Task: estimate the r2SCAN + SOC result for Li6B4O9 (space group P21/c).
Answer: Eg (r2SCAN+SOC) 5.66 eV

Task: estimate the HSE06 hybrid DFT result for SrAg3Co4O12 (space group Im-3).
Answer: theoretical spin-resolved band gap (one channel) 2.68 eV

Task: estimate the r2SCAN meta-GGA result for CaTi2SnO6 (space group Amm2).
Answer: density 4.54 g/cm^3 and atomisation energy per atom 6.14 eV atom⁻¹

Task: estimate the r2SCAN with HSE06 band edges result for the point defect V_P in ordered GaAs0.75P0.25 (space group P-43m) (remark: further charges may be stable).
Answer: trap level Et − Ev (+3/+1) 0.08 eV, trap depth Ec − Et (+3/+1) 1.59 eV, trap level Et − Ev (+1/-1) 0.73 eV, trap depth Ec − Et (+1/-1) 0.94 eV, trap level Et − Ev (-1/-3) 1.45 eV and trap depth Ec − Et (-1/-3) 0.22 eV

Task: estimate the HSE06 hybrid DFT result for SrCaAu2Zn (space group Imm2).
Answer: lowest zone-center optical phonon frequency (negative if imaginary) 53.11 1/cm

Task: estimate the r2SCAN meta-GGA result for Cu2MoO4 (space group Fd-3m).
Answer: m*_DOS (electrons) 3.7 mₑ, 300 K effective density of conduction-band states NC 1.8e+20 cm⁻³, energy separation between the two lowest conduction bands 0.00 eV, effective mass of holes 4.4 mₑ, valence band DOS mass 10 mₑ and valence band effective density of states Nv at 300 K 8.1e+20 cm⁻³

Task: estimate the r2SCAN meta-GGA result for La3In3Al (space group C2/m).
Answer: 5d-projected electron count per La site in the occupied bands 2.1, normalized first moment of the occupied La 5d projected density of states about EF -1.44 eV, 4f-projected electron count per La site in the occupied bands 0.1, normalized first moment of the occupied La 4f projected density of states about EF -1.01 eV, 5s-projected electron count per In site in the occupied bands 1.1 and normalized first moment of the occupied In 5s projected density of states about EF -5.44 eV

Task: estimate the r2SCAN+U+rVV10 result for C6H10BaNiO11 (space group Cc).
Answer: average spin moment ms per Ni site including the moments it induces 2 μ_B

Q: What does rev-vdW-DF2 give for PdNiAuIn (space group Pmmm)?
A: The ΔEf is -0.25 eV atom⁻¹.

Task: estimate the r2SCAN meta-GGA result for Sc3Mn2RhSi3 (space group Amm2).
Answer: scandium 3d density of states at the Fermi energy per eV per scandium atom 0.53, manganese 3d density of states at the Fermi energy per eV per manganese atom 0.61, rhodium 4d density of states at the Fermi energy per eV per rhodium atom 0.38 and silicon 3p density of states at the Fermi energy per eV per silicon atom 0.16

Q: What does r2SCAN meta-GGA give for Ti4IrGa (space group C2/m)?
A: The number of interstitial electrons per formula unit is 0.13.

Q: What does r2SCAN meta-GGA give for Sr3PbO4 (space group R3m)?
A: The total magnetic moment per atom is 0.00 μB per atom.

Task: estimate the TASK result for GaAl4AsSb4 (space group Imm2) (at a pressure of 2 GPa).
Answer: hole conductivity effective mass (directional harmonic mean) 0.228 mₑ

Q: What does r2SCAN meta-GGA give for K3InSi2O7 (space group P6_3/mmc)?
A: The Si–O nearest-neighbor distance is 1.62 Å, the In–O nearest-neighbor distance is 2.16 Å and the K–O nearest-neighbor distance is 2.75 Å.

Task: estimate the r2SCAN+rVV10 result for C16H20Mo6N6NiO22 (space group P-1).
Answer: energy above the hull (EAH) 152 meV atom⁻¹, atomisation energy per atom 5.14 eV atom⁻¹ and density 2.95 g/cm^3

Q: What does r2SCAN+rVV10 give for the (110) surface of LaCrSb3 (space group Pbcm) (ending in Sb over Sb and La)?
A: The work function is 4.34 eV.

Task: estimate the r2SCAN meta-GGA result for non-crystalline Ge–Te–Se (13 at.% Ge, 14 at.% Te and 73 at.% Se) (remark: a learned potential made the glass).
Answer: static relative permittivity 11.587

Task: estimate the r2SCAN meta-GGA result for the (100) surface plane of cubic RuSe2 (Se termination above Ru).
Answer: surface formation energy 1.06 J m-2

Q: What does r2SCAN meta-GGA give for LiZrCoSn (space group F-43m)?
A: The energy above the hull (EAH) is 0.0 meV atom⁻¹, the atomisation energy per atom is 4.27 eV atom⁻¹, the density is 7.46 g/cm^3 and the heat of formation with spin-orbit effects included is -0.453 eV atom⁻¹.

Q: What does HSE06+BSE give for the (001) surface plane of ordered Ge0.25Si0.75 (space group Pmmn) (slab thickness 5.5 Å, H-passivated)?
A: The lowest direct exciton binding energy is 0.658 eV and the energy of the lowest optically active exciton is 2.097 eV.

Task: estimate the r2SCAN+rVV10 result for Cs2Cu2Sb2Se5 (space group P-1).
Answer: rigidity modulus 11 GPa and Young's modulus (Y) 28 GPa

Task: estimate the r2SCAN meta-GGA result for Sr2PtO4 (space group Pbam).
Answer: energy above the hull (EAH) 59 meV atom⁻¹, atomisation energy per atom 5.01 eV atom⁻¹, density 7.22 g/cm^3 and heat of formation with spin-orbit effects included -2.080 eV atom⁻¹

Task: estimate the r2SCAN meta-GGA result for ScS (space group P6_3/mmc).
Answer: Sc–S nearest-neighbor distance 2.62 Å

Task: estimate the r2SCAN meta-GGA result for Hf3Mo2Ga3 (space group P6_3/mcm).
Answer: 4p-projected electron count per Ga site in the occupied bands 2.4 and normalized first moment of the occupied Ga 4p projected density of states about EF -2.67 eV

Q: What does r2SCAN meta-GGA give for the (110) surface of ScHfOs2 (space group Fm-3m)?
A: The work function is 4.35 eV.

Q: What does HSE06 hybrid DFT give for Ta on La's site in amorphous La2Si2O7 (mean over sites) (remark: this method failed its lab check; a learned potential made the glass)?
A: The U_eff (q = +1) is 0.66 eV and the U_eff (q = 0) is 0.21 eV.

Task: estimate the r2SCAN meta-GGA result for the (001) surface plane of Fe8Ga (space group I4/mmm).
Answer: surface formation energy 2.24 J m-2

Task: estimate the r2SCAN meta-GGA result for BaMg3Ag (space group P2_1/m).
Answer: absorption cross section per unit volume of a small sphere in water from 400 to 700 nm 21 μm²/μm³ and absorption cross section per unit volume of a small sphere in water from 700 to 1350 nm 4.2 μm²/μm³

Q: What does r2SCAN with HSE06 band edges give for the point defect H_i in YCo3O6 (space group C2/m)?
A: The zero-phonon line energy E_ZPL for capture of a hole by the defect with charge 0 is 2.48 eV, the structural relaxation energy after a defect of charge 0 captures a hole is 0.68 eV, the average phonon energy for hole capture in charge state 0 is 48 meV, the lower bound on the electron–phonon coupling strength (Huang–Rhys S) for hole capture at defect charge 0 is 14.3, the classical barrier ΔEb for non-radiative hole capture in the 0 charge state is 1.18 eV and the photoluminescence peak energy for radiative recombination of a valence-band hole with the defect in charge state 0 is 1.80 eV.

Q: What does r2SCAN+rVV10 give for Ta5Se2 (space group I4/mmm)?
A: The theoretical VBM–CBM gap is 0.00 eV.

Task: estimate the r2SCAN meta-GGA result for V2Pd8Pt (space group C2/m).
Answer: D(EF) with spin-orbit interaction 0.76 per eV per atom

Q: What does HSE06 + SOC give for Ca2Sn (space group Pnma)?
A: The thermopower S (undoped, T = 300 K) is -69 μV/K, the thermopower S (undoped, T = 600 K) is -53 μV/K and the thermopower S (undoped, T = 900 K) is -54 μV/K.